First-principles data

TiIrSn in Cm by r²SCAN -> incompressibility 154 GPa
Fe2O(BO3) warwickite in P21/c by r²SCAN+U -> energy above the convex hull 25 meV/atom, theoretical density 4.44 g/cm^3